Compound  Space group  Case  Theory  Lattice thermal conductivity (a) [W/(m K)]  Lattice thermal conductivity (b) [W/(m K)]  Lattice thermal conductivity (c) [W/(m K)]
NbFeBa2O6  P6_3/mmc, #194  at 300 K  r2SCAN+U  3.0  3.0  2.9